DFT results

HfSiO4 [I41/amd], B on Si's site next to P on Si's site by HSE06 (remark: some electrons of B_Si–P_Si(-4) may be the host's own; B_Si–P_Si(-4) may not be converged; some electrons of P_Si(-5) may be the host's own; P_Si(-5) may not be converged) → binding energy (positive if they attract) (Fermi level at the conduction band's bottom) -1.24 eV